ordered Ga<sub>0.625</sub>Al<sub>0.375</sub>As (R3m, rhombohedral)
functional: EV93
hole mass (harmonic mean over directions): 0.192 m_e

A15 V<sub>3</sub>Pd
functional: vdW-DF-C09
formation energy: -0.14 eV/atom

Fr<sub>4</sub>AmO<sub>5</sub> (C2, monoclinic)
functional: r2SCAN
sizes of spin moments (with spin-orbit coupling, Am): 2.87 μB

MgY<sub>2</sub>HfO<sub>6</sub> (R-3, rhombohedral)
functional: PBEsol
static dielectric constant: 18.1

Ca<sub>2</sub>In/6H-SiC(000-1) interface
functional: r2SCAN with HSE06 band edges
remark: this method failed its lab check
electron barrier: 2.40 eV
hole barrier: 0.51 eV

Pnma LaFeO3(100) on F-43m InAs(110)
functional: r2SCAN+rVV10
work of separation: 0.75 J/m²
shortest distance across: 2.16 Å
interface dipole: -0.03 eV

Ge<sub>2</sub>SiS<sub>4</sub> (P2<sub>1</sub>/c, monoclinic), fluorine substitutional on sulfur, site 4e at 0.25 0.54 0.41
functional: r2SCAN+rVV10 with HSE06 band edges
remark: further charges may be stable
transition level above valence band (+1/-1): 2.00 eV
transition level below conduction band (+1/-1): 1.04 eV

CaAl<sub>2</sub>SiO<sub>4</sub>(OH)<sub>4</sub> (I4<sub>1</sub>/a, tetragonal)
functional: r2SCAN
rms displacement at 298 K (Si, c): 0.061 Å
rms displacement at 298 K (Si, perpendicular to c): 0.061 Å
rms displacement at 298 K (O, c): 0.081 Å
rms displacement at 298 K (O, perpendicular to c): 0.079 Å

Sc<sub>2</sub>Pt<sub>3</sub>Si<sub>5</sub> (Ibam, orthorhombic)
functional: r2SCAN
absorption of a small sphere in water (400 to 700 nm): 12 μm²/μm³
absorption of a small sphere in water (700 to 1350 nm): 4.7 μm²/μm³

LaAg<sub>2</sub>Pt<sub>3</sub> (Cmmm, orthorhombic)
functional: r2SCAN
electron-phonon coupling constant λ: 0.307
electrons' mean free path at 300 K: 10.57 nm

SrCaSc<sub>2</sub>O<sub>5</sub> (P2<sub>1</sub>/m, monoclinic)
functional: r2SCAN
volume: 13.0 Å³/atom

KTiVBr<sub>6</sub> (C2/c, monoclinic)
functional: r2SCAN + SOC
orbital moments (spins along b, Ti): -0.019 μB
orbital moments (spins along b, V): -0.013 μB
orbital moments (spins along [1 0 0.46], Ti): -0.009 μB
orbital moments (spins along [1 0 0.46], V): -0.014 μB

Cd2HgMg2S5 (R3m)
functional: MACE-MPA-0 (machine-learned potential)
lowest optical phonon at the zone centre (negative if imaginary): 24.99 cm⁻¹

Th3As4 (I-43d)
functional: r2SCAN+rVV10
bulk modulus: 105 GPa

Rb<sub>2</sub>(HTe)(SeH) (Pm, monoclinic)
functional: r2SCAN+rVV10
electron density of states mass: 0.55 m_e
effective density of conduction states at 300 K: 1e+19 per cm³
distance to the next conduction band: 0.23 eV
hole mass: 1.4 m_e
hole density of states mass: 2.0 m_e
effective density of valence states at 300 K: 7e+19 per cm³

Ca<sub>4</sub>PdPt (C2/c, monoclinic)
functional: r2SCAN
width of hyperbolic range: 0.00 eV
mean interband ε2 from 800 to 2500 nm: 38

NaAg2SbO4 (P4122)
functional: r2SCAN
magnetic moment: 0.00 μB/atom

Au<sub>6</sub>ZnGe (I4/mmm, tetragonal)
functional: r2SCAN
resistivity times mean free path along worst axis: 14.4 ×10⁻¹⁶ Ω m²

C14H8Cl3N3O5Pb (P-1)
functional: r2SCAN+rVV10
nearest neighbours (C–H): 1.08 Å
nearest neighbours (C–O): 1.23 Å
nearest neighbours (O–N): 1.25 Å
nearest neighbours (C–N): 1.32 Å
nearest neighbours (C–C): 1.36 Å
nearest neighbours (C–Cl): 1.77 Å

Ba<sub>3</sub>GeO<sub>5</sub> (P-43m, cubic)
functional: r2SCAN
energy above hull: 73 meV/atom
cohesive energy: 5.35 eV/atom
density: 5.43 g/cm³
measured: Ba3GeO5 (tetragonal): density = 5.79 g/cm³

Rb<sub>2</sub>MoF<sub>7</sub> (Pmn2<sub>1</sub>, orthorhombic)
functional: r2SCAN+U
volume: 18.2 Å³/atom

Ga2O(PO4) (P-1)
functional: r2SCAN
r2SCAN gap without the coupling: 4.31 eV

Fe<sub>2</sub>(SeO<sub>3</sub>)<sub>3</sub> (P6<sub>3</sub>/m, hexagonal), at 600 K
functional: r2SCAN+U
cubic forces at classical thermal displacements percent of harmonic: 22
four phonon percent of heat carrying phonons scattering: 24
tunnelling percent of conductivity: 30

ordered In<sub>0.5</sub>Ga<sub>0.5</sub>N(102) (I-42d, tetragonal)
functional: r2SCAN
surface ionization energy: 5.55 eV